Calculated properties

With HSE06+D3, we obtain for Bi2PoSe2 (R-3m) an E_f of -0.27 eV/atom.
Calculations on MnAuZn6 (P4/mmm) with r²SCAN yield an E_f of -0.11 eV/atom.
Calculations on Mo3Fe8Ru (P3m1) with r²SCAN yield an E_f of 0.15 eV/atom.
Calculations on cubic titanium trialuminide with optB88-vdW yield an E_f of -0.37 eV/atom. Measurements on TiAl3 (DO22, I4/mmm) find a formation enthalpy of -0.3793 eV/atom (298 K).
With vdW-DF2, we obtain for LiScS2 (P3m1) an E_f of -1.98 eV/atom.
Calculations on Ti3Cu (Pm-3n) with PET-MAD-S 1.6 (machine-learned potential) yield an E_f of -0.02 eV/atom.
With r2SCAN+rVV10, we obtain for Ba6Sb2I3Cl (C2/m) an E_f of -1.74 eV/atom.
Calculations on InZr4TiN4 (Cm) with GGA-PBEsol yield an E_f of -1.01 eV/atom.
Calculations on Zr2V2C3 (C2/m) with r²SCAN yield an E_f of -0.74 eV/atom.
With r²SCAN, we obtain for Ca2Au3ZnSi4 (P-4m2) an E_f of -0.46 eV/atom.
Calculations on Li4Ni3Co3O12 (P-1) with r2SCAN+U yield an E_f of -1.38 eV/atom.
Calculations on Ni4Be3Si (R-3m) with r²SCAN yield an E_f of -0.48 eV/atom.
Calculations on YRhSn (Pnma) with r²SCAN yield an E_f of -0.93 eV/atom.
With r²SCAN, we obtain for LTON (P1) an E_f of -2.96 eV/atom.
With r²SCAN, we obtain for LiAs (P21/c) an E_f of -0.57 eV/atom.
Calculations on SrPtRhO6 (P312) with r²SCAN yield an E_f of -1.24 eV/atom.